DFT results

Formula & Symmetry & Functional & Remark & Formation energy [eV per atom] \\
\hline
MoN$_2$Zn & P6$_3$/mmc & r²SCAN & - & -0.41 \\
NiRh$_{14}$Zn & Amm2 & r²SCAN & - & -0.01 \\
NaO$_6$Si$_2$Tb & P$\bar{1}$ & r2SCAN+rVV10 & - & -3.19 \\
Ca2V2S3O3 & Fmm2 & GAM & not the ground state; doubtful: it includes the strain energy of another functional's geometry & -1.49 \\
Ag$_2$Cl$_5$Cu$_2$ & P2$_1$/m & r2SCAN+rVV10 & - & -0.68 \\
Ag$_2$SnTe$_3$ & Cmc2$_1$ & GGA-PBEsol & - & -0.06 \\
CuNi$_4$Rh$_3$ & Cmmm & SevenNet-l3i5 (machine-learned potential) & - & 0.05 \\
AuRh$_2$Ti$_3$ & P4/mmm & r²SCAN & - & -0.67 \\
Co$_2$Pd & P$\bar{3}$m1 & DFT-LDA & doubtful: it includes the strain energy of another functional's geometry & 0.10 \\
Ca$_2$In$_{12}$Pd$_7$ & P$\bar{6}$ & r²SCAN & - & -0.55 \\
MgN$_4$Ta$_2$ & Cmcm & r²SCAN & - & -1.21 \\
LaSbSc & I4/mmm & r2SCAN+rVV10 & - & -1.05 \\
Rb2TlMn2F7 & I4/mmm & r2SCAN+U & - & -2.83 \\
Lu4Te3SeS3 & C2 & DFT-LDA & doubtful: it includes the strain energy of another functional's geometry & -1.62 \\
AuHf$_2$Nb & P4/mmm & HSE & - & -0.24 \\
CaK$_2$P$_2$Zn & Ibam & r2SCAN+rVV10 & - & -0.73 \\
AlInO$_3$ & Pnma & r²SCAN & - & -2.56 \\
ordered Mg$_{0.5}$Cd$_{0.5}$Te & R3m & r2SCAN+rVV10 & - & -0.77 \\
HfWO5 & P-1 & r2SCAN+rVV10 & - & -2.96 \\
CaCu$_3$Ga$_2$O$_{12}$Ta$_2$ & Pn$\bar{3}$ & r²SCAN & - & -2.19 \\
HfSnMoTe6 & P1 & r2SCAN+rVV10 & - & -0.47 \\
K2AgMgF6 & P4/mmm & r²SCAN & - & -2.78 \\
Nb2NiZn3 & P63/mmc & r²SCAN & - & -0.20 \\
Nb$_2$O$_8$SnSr & C2/m & r²SCAN & - & -2.67 \\